Calculated properties

Q: What does r2SCAN give for Zr5AlPb3 (space group P63/mcm)?
A: The imaginary dielectric function ε2 (interband only) at 3 eV is 14 and the imaginary dielectric function ε2 (interband only) at 5 eV is 13.

Task: estimate the r2SCAN result for YRuGe2 (space group Immm).
Answer: imaginary dielectric function ε2 (interband only) at 3 eV 13 and imaginary dielectric function ε2 (interband only) at 5 eV 10

Task: estimate the r²SCAN+rVV10 result for NbWSeS3 (space group Pm).
Answer: imaginary dielectric function ε2 (interband only) at 3 eV 11 and imaginary dielectric function ε2 (interband only) at 5 eV 12

Q: What does r2SCAN give for CuSe2 (space group Pa-3)?
A: The imaginary dielectric function ε2 (interband only) at 3 eV is 8.7 and the imaginary dielectric function ε2 (interband only) at 5 eV is 8.6.

Task: estimate the r2SCAN result for Sr2Pt4Zn3Ge (space group P-4m2).
Answer: imaginary dielectric function ε2 (interband only) at 0.5 eV 76, imaginary dielectric function ε2 (interband only) at 0.75 eV 43, imaginary dielectric function ε2 (interband only) at 1 eV 29, imaginary dielectric function ε2 (interband only) at 1.25 eV 31, imaginary dielectric function ε2 (interband only) at 1.5 eV 26 and imaginary dielectric function ε2 (interband only) at 2 eV 15

Task: estimate the r2SCAN result for Ni2SbTe (space group P-6m2).
Answer: imaginary dielectric function ε2 (interband only) at 3 eV 11 and imaginary dielectric function ε2 (interband only) at 5 eV 8.0

Q: What does r2SCAN give for Sr2PtZn3Al4 (space group P-4m2)?
A: The imaginary dielectric function ε2 (interband only) at 0.5 eV is 85, the imaginary dielectric function ε2 (interband only) at 0.75 eV is 40, the imaginary dielectric function ε2 (interband only) at 1 eV is 24, the imaginary dielectric function ε2 (interband only) at 1.25 eV is 16, the imaginary dielectric function ε2 (interband only) at 1.5 eV is 18 and the imaginary dielectric function ε2 (interband only) at 2 eV is 16.

Q: What does r2SCAN give for Fe5Ni (space group P4/mmm)?
A: The imaginary dielectric function ε2 (interband only) at 3 eV is 14 and the imaginary dielectric function ε2 (interband only) at 5 eV is 5.8.

Task: estimate the r2SCAN result for Sc6Te2S (space group C2/m).
Answer: imaginary dielectric function ε2 (interband only) at 3 eV 8.2 and imaginary dielectric function ε2 (interband only) at 5 eV 7.4

Q: What does r2SCAN give for HfFePdAl (space group F-43m)?
A: The imaginary dielectric function ε2 (interband only) at 3 eV is 12 and the imaginary dielectric function ε2 (interband only) at 5 eV is 11.

Task: estimate the r2SCAN result for Pd8B2As (space group C2/m).
Answer: imaginary dielectric function ε2 (interband only) at 3 eV 12 and imaginary dielectric function ε2 (interband only) at 5 eV 7.1

Task: estimate the r2SCAN result for Ni2CuSi4 (space group R-3m).
Answer: imaginary dielectric function ε2 (interband only) at 0.5 eV 21, imaginary dielectric function ε2 (interband only) at 0.75 eV 16, imaginary dielectric function ε2 (interband only) at 1 eV 15, imaginary dielectric function ε2 (interband only) at 1.25 eV 13, imaginary dielectric function ε2 (interband only) at 1.5 eV 13 and imaginary dielectric function ε2 (interband only) at 2 eV 16